O4 Si1 Ti1 [I41md, no. 109] by GGA-PBEsol → volume of the unit cell (24 atoms) 218.3 Å³